Calculated properties

GaNbF₈ in Cmmm was studied in HSE06+D3 (remark: doubtful: two programs disagree under rev-vdW-DF2), where its b lattice parameter equals 8.062 Å.